formula & space group & case & observed & method & result \\
\hline
As₃KMg₄ & P4/mmm & element: K & - & PBEsol, harmonic & ratio of upper to lower edge frequency of the lowest phonon band gap (PBEsol, 1 if no gap) 1; harmonic ZPVE at the GGA-PBEsol level 32.2 meV/atom; S_vib (298 K, PBEsol) 273.6 J/(mol K); vibrational heat capacity at 298 K from PBEsol harmonic phonon calculations 186.4 J/(mol K); phonon band centre of the K sublattice (DFT-PBEsol) 66 cm-1; K RMS thermal displacement per Cartesian direction at 298 K from PBEsol 0.238 Å \\
CdCN2 & R-3m & - & - & PBEsol, harmonic & ratio of upper to lower edge frequency of the lowest phonon band gap (PBEsol, 1 if no gap) 1.71; harmonic ZPVE at the GGA-PBEsol level 94.7 meV/atom; S_vib (298 K, PBEsol) 86.0 J/(mol K) \\
CuGeSc & P6̄2m & - & - & PBEsol, harmonic & ratio of upper to lower edge frequency of the lowest phonon band gap (PBEsol, 1 if no gap) 1; harmonic ZPVE at the GGA-PBEsol level 33.8 meV/atom; S_vib (298 K, PBEsol) 92.1 J/(mol K); vibrational heat capacity at 298 K from PBEsol harmonic phonon calculations 69.9 J/(mol K) \\
rutile-type ZrO2 & P42/mnm & - & ZrO2 (phase not stated): standard entropy 50.36 J/(mol K) (298 K), heat capacity 56.1 J/(mol K) (298 K) & PBEsol, harmonic & ratio of upper to lower edge frequency of the lowest phonon band gap (PBEsol, 1 if no gap) 1; harmonic ZPVE at the GGA-PBEsol level 64.1 meV/atom; S_vib (298 K, PBEsol) 58.5 J/(mol K); vibrational heat capacity at 298 K from PBEsol harmonic phonon calculations 58.2 J/(mol K) \\
Al₃Ga₂IrTh₃ & P6̄2m & - & - & PBEsol, harmonic & ratio of upper to lower edge frequency of the lowest phonon band gap (PBEsol, 1 if no gap) 1.15; harmonic ZPVE at the GGA-PBEsol level 29.5 meV/atom; S_vib (298 K, PBEsol) 317.7 J/(mol K) \\
LaNaS₂ & P6₃mc & - & - & PBEsol, harmonic & ratio of upper to lower edge frequency of the lowest phonon band gap (PBEsol, 1 if no gap) 1.11; harmonic ZPVE at the GGA-PBEsol level 29.3 meV/atom; S_vib (298 K, PBEsol) 140.0 J/(mol K) \\
NbSnTa & Cmcm & element: Sn & - & PBEsol, harmonic & ratio of upper to lower edge frequency of the lowest phonon band gap (PBEsol, 1 if no gap) 1; harmonic ZPVE at the GGA-PBEsol level 28.0 meV/atom; S_vib (298 K, PBEsol) 104.4 J/(mol K); phonon band centre of the Sn sublattice (DFT-PBEsol) 146 cm-1; mean force constant of Sn (PBEsol) 162 N/m; Sn RMS thermal displacement per Cartesian direction at 0 K from PBEsol 0.033 Å \\
BrCu₃S₃Te & R3m & element: Cu & - & PBEsol, harmonic & ratio of upper to lower edge frequency of the lowest phonon band gap (PBEsol, 1 if no gap) 1.42; harmonic ZPVE at the GGA-PBEsol level 30.6 meV/atom; S_vib (298 K, PBEsol) 295.2 J/(mol K); vibrational heat capacity at 298 K from PBEsol harmonic phonon calculations 186.4 J/(mol K); phonon band centre of the Cu sublattice (DFT-PBEsol) 111 cm-1; Cu RMS thermal displacement per Cartesian direction at 298 K from PBEsol 0.151 Å \\
YAu2Al2 & I4/mmm & element: Au & - & PBEsol, harmonic & ratio of upper to lower edge frequency of the lowest phonon band gap (PBEsol, 1 if no gap) 1.43; harmonic ZPVE at the GGA-PBEsol level 30.0 meV/atom; S_vib (298 K, PBEsol) 186.0 J/(mol K); phonon band centre of the Au sublattice (DFT-PBEsol) 90 cm-1; mean force constant of Au (PBEsol) 128 N/m; Au RMS thermal displacement per Cartesian direction at 0 K from PBEsol 0.035 Å \\
Ba₂NiO₆U & Fm3̄m & element: Ni & - & PBEsol, harmonic & ratio of upper to lower edge frequency of the lowest phonon band gap (PBEsol, 1 if no gap) 1.15; harmonic ZPVE at the GGA-PBEsol level 49.4 meV/atom; S_vib (298 K, PBEsol) 263 J/(mol K); vibrational heat capacity at 298 K from PBEsol harmonic phonon calculations 212 J/(mol K); phonon band centre of the Ni sublattice (DFT-PBEsol) 211 cm-1; Ni RMS thermal displacement per Cartesian direction at 298 K from PBEsol 0.067 Å \\
RhRuSb₂ & P2₁/m & element: Sb & - & PBEsol, harmonic & ratio of upper to lower edge frequency of the lowest phonon band gap (PBEsol, 1 if no gap) 1; harmonic ZPVE at the GGA-PBEsol level 29.5 meV/atom; S_vib (298 K, PBEsol) 135.6 J/(mol K); phonon band centre of the Sb sublattice (DFT-PBEsol) 155 cm-1; mean force constant of Sb (PBEsol) 191 N/m; Sb RMS thermal displacement per Cartesian direction at 0 K from PBEsol 0.0323 Å \\
InSb2Te & R-3m & - & - & PBEsol, harmonic & ratio of upper to lower edge frequency of the lowest phonon band gap (PBEsol, 1 if no gap) 1; harmonic ZPVE at the GGA-PBEsol level 15.4 meV/atom; S_vib (298 K, PBEsol) 198.0 J/(mol K); vibrational heat capacity at 298 K from PBEsol harmonic phonon calculations 98.4 J/(mol K) \\
CsCuLa₂Se₃Te & Cmcm & element: Cu & - & PBEsol, harmonic & ratio of upper to lower edge frequency of the lowest phonon band gap (PBEsol, 1 if no gap) 1; harmonic ZPVE at the GGA-PBEsol level 20.1 meV/atom; S_vib (298 K, PBEsol) 353.6 J/(mol K); phonon band centre of the Cu sublattice (DFT-PBEsol) 103 cm-1; mean force constant of Cu (PBEsol) 46 N/m; Cu RMS thermal displacement per Cartesian direction at 0 K from PBEsol 0.0549 Å \\
CuLuO₂ & R3̄m & element: Cu & - & PBEsol, harmonic & ratio of upper to lower edge frequency of the lowest phonon band gap (PBEsol, 1 if no gap) 1.12; harmonic ZPVE at the GGA-PBEsol level 54.3 meV/atom; S_vib (298 K, PBEsol) 107.2 J/(mol K); phonon band centre of the Cu sublattice (DFT-PBEsol) 154 cm-1; mean force constant of Cu (PBEsol) 176 N/m; Cu RMS thermal displacement per Cartesian direction at 0 K from PBEsol 0.0528 Å \\
F₄Li₂Zn & C2/m & - & - & PBEsol, harmonic & ratio of upper to lower edge frequency of the lowest phonon band gap (PBEsol, 1 if no gap) 1; harmonic ZPVE at the GGA-PBEsol level 54.4 meV/atom; S_vib (298 K, PBEsol) 158.2 J/(mol K) \\